* PbC₁₂N₄H₁₀Cl₂ (P1̄): r2SCAN+rVV10 and r2SCAN electron polaron coupling constant α 7.03, Fröhlich electron-phonon coupling parameter for holes 6.68, effective LO phonon energy ħω_LO 18 meV
* ordered Mg₀.₅Zn₀.₅Te (P4̄m2): r2SCAN+rVV10 and r2SCAN electron polaron coupling constant α 0.402, electron polaron binding energy E_p 12 meV, conduction-band polaron mass 0.17 m₀, Fröhlich electron-phonon coupling parameter for holes 0.810, hole polaron binding energy 24 meV, effective LO phonon energy ħω_LO 29 meV